formula & method & remark & result \\
\hline
Fm-3m NiSi2(111) on R-3m LiRhO2(0001), fit 2 & r²SCAN+rVV10 & this method failed a lab check: work of separation & interfacial work of separation 0.593 J/m² \\
film of orthorhombic NiB (010) on hexagonal WC (10-10) & r²SCAN+rVV10 & - & interfacial work of separation 3.28 J/m²; shortest nearest-neighbor distance across the interface 2.09 Å; interfacial contact potential -0.312 eV \\